LuCu₅S₄ (C2/c) by GGA-PBE => unit cell volume (40 atoms) 675.2 Å³
Sr₂CoO₄ (P2₁/c) by r2SCAN+U => unit cell volume (Z = 4) 417.5 Å³, volume per atom 14.91 Å³
TaNb₂Pt₃Al₆ (Cmmm) by HSE06 => unit cell volume (24 atoms) 370.9 Å³
chalcopyrite CuAlSe₂ (I4̄2d) by PET-OMAD-S (machine-learned potential) => unit cell volume (16 atoms) 340.7 Å³
Mg₂Rh₂Ge (P4/mbm) by r²SCAN => unit cell volume (Z = 2) 165.0 Å³
Cu3AsS3Se (Aem2) by GGA-PBEsol => unit cell volume (32 atoms) 593.4 Å³
HfSiC₂ (Pmm2) by PET-OMAD-S (machine-learned potential) => unit cell volume (4 atoms) 48.72 Å³
NiMoAl₁₀ (P312) by PET-MAD-S 1.6 (machine-learned potential) => unit cell volume (12 atoms) 177.1 Å³, volume per atom 14.76 Å³
CaIn₄Zn₂ (I4/mmm) by HISS => unit cell volume 331.1 Å³, number of formula units Z 2, volume per atom 23.65 Å³
Ti2In2N (R-3m) by GGA-PBEsol => unit cell volume (hexagonal axes) 242.0 Å³, number of formula units Z 3
La₃Mn₂C₃ (I4/mmm) by r²SCAN => unit cell volume (16 atoms) 314.1 Å³, volume per atom 19.63 Å³
Ba₂PbI₃F₃ (P4/nmm) by r2SCAN+rVV10 => unit cell volume 494.1 Å³, number of formula units Z 2
La₃MoN₅ (I4/mcm) by r²SCAN => unit cell volume (36 atoms) 564.8 Å³
Y2Zn12Ga5 (R-3m) by r²SCAN => unit cell volume (hexagonal axes, Z = 3) 930.2 Å³
RuPt₂Al₄ (C2/m) by PET-OMat-S (machine-learned potential) => unit cell volume 215.6 Å³, number of formula units Z 2
Rb2In2As2O (C2/m) by optB88-vdW => unit cell volume 395.3 Å³, number of formula units Z 2